Simulation summary

Compound & Space group & System & Method & Remark & Result \\
\hline
tetragonal RbMg$_4$P$_2$As & P4/mmm & +2.4% strain applied along the [100] axis & PET-OMat-S+D3(BJ) (machine-learned potential) & - & lowest optical-branch frequency at the BZ center (negative for an imaginary mode) 44.62 cm⁻¹ \\
hexagonal SrHOI & P6$_3$mc & at 1.5 GPa & PBEsol & - & lowest optical-branch frequency at the BZ center (negative for an imaginary mode) 29.23 cm⁻¹; mean clamped-ion dielectric constant 3.706; polarization-averaged long-wavelength refractive index 1.925; birefringence Δn (n$_e$ − n$_o$) -0.021 \\
tetragonal AgInSiSe$_4$ & I$\bar{4}$ & - & r²SCAN+rVV10 and r²SCAN & - & elastic constant C$_{16}$ 1.9 GPa \\
hexagonal NbMnSn$_4$ & P6$_2$22 & - & r2SCAN & - & Nb 4d partial density of states at the Fermi level per eV per Nb atom 0.75; Mn 3d partial density of states at the Fermi level per eV per Mn atom 0.53; Sn 5s partial density of states at the Fermi level per eV per Sn atom 0.041; Sn 5p partial density of states at the Fermi level per eV per Sn atom 0.34 \\
Zr3InN & R-3c & - & r2SCAN & - & zirconium 4d occupation number per atom 2.9; occupied Zr 4d band center relative to the Fermi level -2.34 eV; indium 5s occupation number per atom 1.1; occupied In 5s band center relative to the Fermi level -6.69 eV; indium 5p occupation number per atom 2.5; occupied In 5p band center relative to the Fermi level -2.65 eV \\
tetragonal SrGeTe$_2$ & P4/mmm & with the lattice vectors of CaGeTe$_2$ & PBEsol & - & effective mass of electrons 0.09 m₀ \\
monoclinic Rb$_2$VPoSe$_2$ & C2/m & - & r²SCAN+rVV10 shifted to the HSE06 gap & - & n$_∞$ 2.31; optical permittivity ε$_{opt}$ 5.32; real refractive index (589 nm) 2.62; static electronic birefringence 0.469; optical birefringence at 589 nm 0.810; energy at which direct absorption first reaches 1 per micrometre 1.99 eV \\
tetragonal Rh$_2$CuAl & P4/mmm & - & r2SCAN & - & 300 K lattice-scattering resistivity in the basal plane 14.94 μΩ·cm; c-axis ρ$_e$-ph at 300 K 12.28 μΩ·cm; λ$_e$-ph 0.268; electron mean free path at 300 K 7.336 nm \\
monoclinic Y$_4$Ga$_2$O$_9$ & P2$_1$/c & - & r2SCAN & - & average QTAIM atomic volume of Y 12.7 Å³; average QTAIM atomic volume of Ga 9.6 Å³; average QTAIM atomic volume of O 15.6 Å³ \\
tetragonal Cs$_4$O$_5$At & I4 & F dopant on an O site (F$_{O}$) (site 2 of 2), 1 in every 15 substituted & r2SCAN & - & lattice constant a 9.119 angstrom; unit-cell edge length c 6.033 angstrom; mean nearest-neighbor distance d$_{NN}$ of the dopant site 2.850 angstrom; relative change in volume per atom 0.787 % \\
příbramite (CuSbSe2) & Pnma & Cr on Cu's site & HSE06 & - & E(0/+) - E$_{VBM}$ 0.56 eV; donor ionization energy (0/+) 0.65 eV \\
orthorhombic Si$_2$ON$_2$ (disilicon dinitride oxide) & Cmc2$_1$ & Rh dopant on a Si site (Rh$_{Si}$) & r²SCAN with HSE06 band edges & - & E(3-/2-) - E$_{VBM}$ 5.12 eV; E$_{CBM}$ - E(3-/2-) 1.48 eV \\
monoclinic RbBe$_2$Br$_5$ & C2 & - & r²SCAN+rVV10 & - & electron DOS mass m$_{de}$ 0.37 m₀; effective conduction band density of states (300 K) 5.7e+18 cm⁻³; energy separation to the next conduction band 0.41 eV; effective mass (holes) 6.0 m₀; m$_{dh}$* 13 m₀; effective density of states in the valence band at 300 K 1.1e+21 cm⁻³ \\
Rb3NpF6 & C2 & - & r²SCAN shifted to the HSE06 gap & - & n(589 nm, E ⊥ ab) 1.47; refractive index n$_b$ at 589 nm 1.47; refractive index along the a axis at 589 nm 1.49 \\
amorphous SiAlO$_x$ (Si:Al = 68:32) & - & - & r2SCAN & a learned potential made the glass & static dielectric constant ε$_0$ 4.527 \\
perovskite YScO$_3$(100) with a monoclinic Cu$_2$SnS$_3$(010) overlayer & - & - & r²SCAN+rVV10 & - & interface separation energy 1.22 J m-2; shortest film–substrate distance 2.06 angstrom; interfacial dipole 1.67 eV \\
tetragonal Ti$_2$MoSn & P4/mmm & - & r2SCAN & - & 300 K lattice-scattering resistivity in the basal plane 36.21 μΩ·cm; c-axis ρ$_e$-ph at 300 K 29.47 μΩ·cm; λ$_e$-ph 0.340; electron mean free path at 300 K 5.953 nm \\
orthorhombic SrAg & Cmcm & - & r2SCAN & - & DOS(E$_F$) 0.61 per eV per atom \\
tetragonal CdBi$_2$ & I4$_1$22 & - & r²SCAN+rVV10 & - & shortest Cd–Bi distance 2.96 angstrom \\
PbZrO3 & Pbam & O vacancy, site 4e at 0 0 0.3, in the growth that favours it most & r²SCAN with HSE06 band edges & further charges may be stable & formation energy with the Fermi level at midgap 0.96 eV \\
monoclinic LaSb$_3$Te$_6$ & P2$_1$/m & Zr dopant on a La site (Zr$_{La}$), in the growth environment that most promotes this defect & r²SCAN+rVV10 with HSE06 band edges & - & formation energy at the VBM for charge state +2 0.43 eV; formation energy at the VBM for charge state +1 0.26 eV; formation energy at the VBM for charge state 0 1.09 eV \\
hexagonal LaPt$_3$Zn$_2$ & P6/mmm & - & r2SCAN & - & density ρ 13.17 g/cc; energy relative to competing phases -33 meV/atom; crystal binding energy relative to isolated atoms 4.91 eV atom⁻¹; density of states at the Fermi level 0.39 per eV per atom \\
rhombohedral KGdS$_2$ & R$\bar{3}$m & (0001) face, half a layer of K termination above S & r²SCAN+rVV10 & - & sphere-integrated magnetic moment of the topmost gadolinium atoms 6.96 μ_B \\
orthorhombic LiB$_6$C & Amm2 & - & r2SCAN & - & largest component of the Pockels tensor 0.29 pm/V; maximum n³r 4.48 pm/V; maximum n³r/ε with ε along the applied field 0.64 pm/V \\